r2SCAN+rVV10 predicts that PbFCl-type calcium hydride chloride (space group P4/nmm, No. 129) has a bulk modulus of 50 GPa. r²SCAN gives Co2GeP (space group Pmn2_1, No. 31) a bulk modulus of 194 GPa. r²SCAN predicts that AuInO2 (space group P6_3/mmc, No. 194) has a bulk modulus of 140 GPa. r²SCAN predicts that RhB (space group P63/mmc) has a bulk modulus of 295 GPa. r2SCAN+rVV10 gives BiScSe (space group P4/nmm, No. 129) a bulk modulus of 55 GPa. PET-OMat-S (machine-learned potential) predicts that Cu3PSSe3 (space group Cm, No. 8) has a bulk modulus of 69 GPa. r²SCAN predicts that Al8CoZr2 (space group P4/mmm, No. 123) has a bulk modulus of 117 GPa. PET-OMat-S+D3(BJ) (machine-learned potential) predicts that BaMg2O8Sb2 (space group R-3, No. 148) has a bulk modulus of 53 GPa. r²SCAN predicts that Au2Nb2Pt (space group Immm, No. 71) has a bulk modulus of 205 GPa. r2SCAN+rVV10 gives F6PtSn (space group C2/m, No. 12) a bulk modulus of 38 GPa. r²SCAN predicts that ErPtSi (space group Pnma, No. 62) has a bulk modulus of 148 GPa. r2SCAN+rVV10 predicts that MnSn2Te4 (space group C2/m, No. 12) has a bulk modulus of 39 GPa.